compound; space group; theory; result
Ba4AgBi3O12; Im-3m; r2SCAN meta-GGA; "energy above hull 0.0 meV/atom; cohesive energy 4.45 eV/atom; states at Fermi level 0.08 per eV per atom; unenhanced Sommerfeld coefficient 3.6 mJ/(mol K²); density 7.74 g/cm³; formation energy with spin-orbit coupling -1.785 eV/atom"
SrMg2In9; P4/mmm, No. 123; r2SCAN meta-GGA; "energy above hull 53 meV/atom; cohesive energy 2.41 eV/atom; states at Fermi level 0.44 per eV per atom; unenhanced Sommerfeld coefficient 12.5 mJ/(mol K²); density 6.33 g/cm³"
La3Pd2Si3; Cmcm, No. 63; r2SCAN meta-GGA; "energy above hull 8 meV/atom; cohesive energy 5.19 eV/atom; states at Fermi level 0.49 per eV per atom; unenhanced Sommerfeld coefficient 9.20 mJ/(mol K²); density 6.32 g/cm³"
MnRhBi3; Cmmm; r2SCAN+rVV10; "energy above hull 22 meV/atom; cohesive energy 3.55 eV/atom; states at Fermi level 0.38 per eV per atom; unenhanced Sommerfeld coefficient 4.45 mJ/(mol K²); density 10.41 g/cm³; formation energy with spin-orbit coupling -0.124 eV/atom"
La4IrTeSe2; P2/m, No. 10; r2SCAN+rVV10; "energy above hull 53 meV/atom; cohesive energy 5.80 eV/atom; states at Fermi level 0.63 per eV per atom; unenhanced Sommerfeld coefficient 11.84 mJ/(mol K²); density 7.23 g/cm³; formation energy with spin-orbit coupling -1.737 eV/atom"
Y2MgIn; P4/mmm, No. 123; r2SCAN meta-GGA; "energy above hull 13 meV/atom; cohesive energy 3.49 eV/atom; states at Fermi level 0.78 per eV per atom; unenhanced Sommerfeld coefficient 7.32 mJ/(mol K²); density 4.92 g/cm³"
MnPd12Ga3; P4/mmm, No. 123; r2SCAN meta-GGA; "energy above hull 45 meV/atom; cohesive energy 4.24 eV/atom; states at Fermi level 0.76 per eV per atom; unenhanced Sommerfeld coefficient 28.8 mJ/(mol K²); density 10.89 g/cm³"
Sc2Pd3Sn2; R3m, No. 160; r2SCAN meta-GGA; "energy above hull 0.0 meV/atom; cohesive energy 4.72 eV/atom; states at Fermi level 0.67 per eV per atom; unenhanced Sommerfeld coefficient 11.06 mJ/(mol K²); density 8.00 g/cm³; formation energy with spin-orbit coupling -0.881 eV/atom"
Cu6Ag; Immm; r2SCAN meta-GGA; "energy above hull 57 meV/atom; cohesive energy 3.69 eV/atom; states at Fermi level 0.30 per eV per atom; unenhanced Sommerfeld coefficient 4.90 mJ/(mol K²); density 9.41 g/cm³"
CaEu2Al2Ge4; C2/m, No. 12; r2SCAN meta-GGA; "energy above hull 16 meV/atom; cohesive energy 3.86 eV/atom; states at Fermi level 0.15 per eV per atom; unenhanced Sommerfeld coefficient 3.24 mJ/(mol K²); density 5.59 g/cm³"
La2InGa; P4/mmm, No. 123; r2SCAN meta-GGA; "energy above hull 49 meV/atom; cohesive energy 3.90 eV/atom; states at Fermi level 0.53 per eV per atom; unenhanced Sommerfeld coefficient 5.04 mJ/(mol K²); density 6.65 g/cm³"
InTeSe3; P21/m; r2SCAN+rVV10; "energy above hull 63 meV/atom; cohesive energy 2.93 eV/atom; states at Fermi level 0.10 per eV per atom; unenhanced Sommerfeld coefficient 1.20 mJ/(mol K²); density 5.72 g/cm³; formation energy with spin-orbit coupling -0.282 eV/atom"